monoclinic SbSeO (C2) by r2SCAN+D3(BJ) → unit-cell volume (12 atoms) 255.9 Å³
orthorhombic VMnAs₂ (Pmc2₁) by r²SCAN → conventional cell volume (8 atoms) 132.1 Å³, volume per atom 16.51 Å³
trigonal Lu₂ScTl₉ (P3̄m1) by GGA-PBE → unit cell volume 318.4 Å³, number of formula units Z 1, volume per atom 26.53 Å³
LuAsO4 (I41/amd) by GGA-PBE → unit cell volume (Z = 4) 311.8 Å³
tetragonal TaNi₆In (P4/mmm) by r²SCAN → cell volume (8 atoms) 98.08 Å³
beta-copper(II) pyroarsenate by r²SCAN → unit-cell volume 271.7 Å³, number of formula units Z 2
cubic Mn₃Ni₂₄Ge₅ (Pm3̄m) by r²SCAN → unit cell volume 355.5 Å³, number of formula units Z 1
Hf2GeSiO8 (I-4) by SevenNet-l3i5 (machine-learned potential) → volume of the unit cell (24 atoms) 245.3 Å³
rhombohedral Sr₂LaTaO₆ (R3̄) by r²SCAN → cell volume (hexagonal axes, Z = 3) 458.3 Å³
rhombohedral MgZnSn₂O₆ (R3) by HSE → conventional cell volume (hexagonal axes, 30 atoms) 340.1 Å³
orthorhombic Rh₂Ni₂MgIn₃ (Fmmm) by r²SCAN → unit-cell volume 496.2 Å³, number of formula units Z 4
trigonal HfZr₃Sn₂C₂ (P3m1) by r²SCAN → cell volume V 143.0 Å³, number of formula units Z 1
MgZr2Pt9 (P4/mmm) by EAM (force field) → unit cell volume 202.6 Å³, number of formula units Z 1
rhombohedral Ag₂TaNbO₆ (R3) by PET-MAD-S 1.6 (machine-learned potential) → volume of the conventional unit cell (hexagonal axes, 30 atoms) 362.9 Å³, volume per atom 12.10 Å³
orthorhombic WMoRu₅Ir (Amm2) by MACE-MPA-0 (machine-learned potential) → unit-cell volume 232.4 Å³, number of atoms in the cell 16
rhombohedral Pb₂TeI₂ (R3̄m) by r2SCAN+rVV10 → cell volume V (hexagonal axes, Z = 3) 586.0 Å³
Sn2Pb2SSe2Te (Pmmm) by LDA → volume of the unit cell (8 atoms) 215.4 Å³, volume per atom 26.93 Å³
orthorhombic ZrV₃CN₃ (Amm2) by r²SCAN → unit-cell volume (16 atoms) 155.1 Å³, volume per atom 9.693 Å³
orthorhombic B₃Al₄As₆Bi (Imm2) by GGA-PBEsol → volume of the conventional unit cell 549.2 Å³, number of formula units Z 2
W2TiMoSi4 (Pm) by r²SCAN → unit cell volume (8 atoms) 113.4 Å³
tetragonal Cd₂SSe (P4/nmm) by r2SCAN+rVV10 → cell volume V 170.7 Å³, number of atoms in the cell 8
cubic TiIrHgAl (F4̄3m) by r²SCAN → unit cell volume 257.2 Å³, number of formula units Z 4, volume per atom 16.07 Å³
tetragonal Cs₃Ca₂H₄F₃ (I4/mmm) by r2SCAN+rVV10 → unit cell volume 483.6 Å³, number of atoms in the cell 24
orthorhombic Pd₂Co₂Ni₂Ge₃ (Amm2) by r²SCAN → conventional cell volume 236.0 Å³, number of atoms in the cell 18